Calculated properties

We ran r2SCAN on interstitial Mn in Ca2Pd9As3 [C2/c] and found that its effective volume of one added manganese atom is 19.0 Å^3 and its M_tot(host cell + one Mn atom) − M_tot(host cell) is 4.16 μ_B.